Computed values

Within r2SCAN, NiCu2Al2 (C2/c) is found to have an electron occupation of the 3d subshell per nickel atom of 9.0, a normalized first moment of the occupied Ni 3d projected density of states about E<sub>F</sub> of -2.12 eV, an electron occupation of the 3d subshell per copper atom of 9.7, a normalized first moment of the occupied Cu 3d projected density of states about E<sub>F</sub> of -3.80 eV, an electron occupation of the 3p subshell per aluminum atom of 2.6 and a normalized first moment of the occupied Al 3p projected density of states about E<sub>F</sub> of -4.38 eV.

BaGa<sub>2</sub>Si<sub>2</sub> (Pnma) was studied in r2SCAN, where its electron occupation of the 5p subshell per barium atom equals 5.9, its normalized first moment of the occupied Ba 5p projected density of states about E<sub>F</sub> equals -14.20 eV, its electron occupation of the 4s subshell per gallium atom equals 1.1, its normalized first moment of the occupied Ga 4s projected density of states about E<sub>F</sub> equals -7.22 eV, its electron occupation of the 4p subshell per gallium atom equals 2.3 and its normalized first moment of the occupied Ga 4p projected density of states about E<sub>F</sub> equals -4.00 eV.

Mg<sub>3</sub>Cu<sub>4</sub>Ga<sub>2</sub> (C2/m) was studied in r2SCAN, where its electron occupation of the 3d subshell per copper atom equals 9.8, its normalized first moment of the occupied Cu 3d projected density of states about E<sub>F</sub> equals -3.49 eV, its electron occupation of the 4s subshell per gallium atom equals 1.5, its normalized first moment of the occupied Ga 4s projected density of states about E<sub>F</sub> equals -6.90 eV, its electron occupation of the 4p subshell per gallium atom equals 3.3 and its normalized first moment of the occupied Ga 4p projected density of states about E<sub>F</sub> equals -3.19 eV.

Pu(HF<sub>2</sub>)F<sub>2</sub> (Cmcm) was studied in r2SCAN+U, where its electron occupation of the 2p subshell per fluorine atom equals 5.5 and its VBM-referenced center of mass of the occupied F 2p partial DOS equals -5.62 eV.

Within r2SCAN, Ba<sub>5</sub>Zr<sub>2</sub>N<sub>6</sub> (P-1) is found to have an electron occupation of the 5p subshell per barium atom of 5.9, a VBM-referenced center of mass of the occupied Ba 5p partial DOS of -12.28 eV, an electron occupation of the 4d subshell per zirconium atom of 2.6, a VBM-referenced center of mass of the occupied Zr 4d partial DOS of -1.73 eV, an electron occupation of the 2p subshell per nitrogen atom of 4.5 and a VBM-referenced center of mass of the occupied N 2p partial DOS of -1.07 eV.

BaCaMgSbAs (Cmc2<sub>1</sub>) was studied in r2SCAN+rVV10, where its electron occupation of the 5p subshell per barium atom equals 6.0, its VBM-referenced center of mass of the occupied Ba 5p partial DOS equals -13.51 eV, its electron occupation of the 5s subshell per antimony atom equals 1.8, its VBM-referenced center of mass of the occupied Sb 5s partial DOS equals -8.51 eV, its electron occupation of the 5p subshell per antimony atom equals 5.0 and its VBM-referenced center of mass of the occupied Sb 5p partial DOS equals -1.54 eV.

YCu<sub>2</sub>In (Pmma) was studied in r2SCAN, where its electron occupation of the 5p subshell per indium atom equals 2.5 and its normalized first moment of the occupied In 5p projected density of states about E<sub>F</sub> equals -2.64 eV.

Within r2SCAN+rVV10, C<sub>18</sub>H<sub>16</sub>FN (P-1) is found to have an electron occupation of the 2p subshell per fluorine atom of 5.2 and a VBM-referenced center of mass of the occupied F 2p partial DOS of -6.66 eV.

Within r2SCAN, La4Pd3Ga (Pmm2) is found to have an electron occupation of the 4s subshell per gallium atom of 1.2, a normalized first moment of the occupied Ga 4s projected density of states about E<sub>F</sub> of -6.04 eV, an electron occupation of the 4p subshell per gallium atom of 2.1 and a normalized first moment of the occupied Ga 4p projected density of states about E<sub>F</sub> of -1.51 eV.

Ac<sub>2</sub>ZnMnO<sub>6</sub> (C2/m) was studied in r2SCAN+U, where its electron occupation of the 3d subshell per zinc atom equals 9.9, its VBM-referenced center of mass of the occupied Zn 3d partial DOS equals -4.62 eV, its electron occupation of the 3d subshell per manganese atom equals 4.8, its VBM-referenced center of mass of the occupied Mn 3d partial DOS equals -3.61 eV, its electron occupation of the 6d subshell per actinium atom equals 1.1 and its VBM-referenced center of mass of the occupied Ac 6d partial DOS equals -2.65 eV.

Within r2SCAN, La<sub>4</sub>PdCu<sub>3</sub> (Pmm2) is found to have an electron occupation of the 5d subshell per lanthanum atom of 2.3, a normalized first moment of the occupied La 5d projected density of states about E<sub>F</sub> of -1.76 eV, an electron occupation of the 4f subshell per lanthanum atom of 0.1, a normalized first moment of the occupied La 4f projected density of states about E<sub>F</sub> of -1.72 eV, an electron occupation of the 4d subshell per palladium atom of 9.2 and a normalized first moment of the occupied Pd 4d projected density of states about E<sub>F</sub> of -3.41 eV.

MgGa<sub>4</sub>Sn (P-1) was studied in r2SCAN, where its electron occupation of the 4s subshell per gallium atom equals 1.2, its normalized first moment of the occupied Ga 4s projected density of states about E<sub>F</sub> equals -6.15 eV, its electron occupation of the 4p subshell per gallium atom equals 2.2, its normalized first moment of the occupied Ga 4p projected density of states about E<sub>F</sub> equals -3.69 eV, its electron occupation of the 5s subshell per tin atom equals 1.5 and its normalized first moment of the occupied Sn 5s projected density of states about E<sub>F</sub> equals -6.71 eV.